Calculated properties

According to DFT-r2SCAN, tetragonal Sc5GeS4 (#87) has a total magnetic moment of 0.00 μB/formula unit.
According to r2SCAN+rVV10, rhombohedral Cr15Ta16WO88 (#160) has a net moment per formula unit of 0.00 μB.
At the DFT-r2SCAN level, tetragonal TaB (#141) shows a magnetic moment of 0.00 μB per formula unit.
At the r2SCAN+rVV10 level, tetragonal LiCd2InTe4 (#121) shows a magnetic moment per formula unit of 0.00 μB.
At the DFT-PBE level, Mn3RhN (P-4m2) shows a net moment of 0.00 μB/formula unit.
According to optB86b-vdW, rhombohedral AuSbTe3 (#160) has a net moment per formula unit of 0.00 μB.
According to DFT-r2SCAN, monoclinic Rb2Li2HfSe4 (#12) has a total magnetic moment of 0.00 μB/formula unit.
According to mBEEF, Ag2Cu2O3 (I41/amd) (remark: doubtful; other calculations of this phase find no net moment) has a magnetic moment per formula unit of 2.00 μB.
At the DFT-r2SCAN level, cubic CaZn3Cr4O12 (#204) (remark: another spin order may be lower) shows a net moment of 8.0 μB/formula unit.
According to OFR2, cubic NpP (#221) (remark: another spin order may be lower) has a net magnetic moment per formula unit of 3.80 μB.
According to DFT-PBE, orthorhombic PbCo2CO (#69) has a magnetic moment of 0.22 μB per formula unit.
At the DFT-HSE06 level, hexagonal Li10N3Br (#187) shows a net moment per formula unit of 0.00 μB.
At the DFT-r2SCAN level, tetragonal CrMn3Co4 (#139) shows a net magnetic moment of 12.90 μB/formula unit.
At the DFT-r2SCAN level, trigonal CaCo3Cu5 (#156) (remark: the magnetic order is undecided) shows a magnetic moment of 5.32 μB per formula unit.
According to DFT-PBEsol, high-temperature V3O5 (C2/c) has a total spin moment of 4.95 μB per formula unit.
According to r2SCAN+rVV10, tetragonal Ba11Bi10 (#139) has a total magnetic moment of 1.55 μB/formula unit.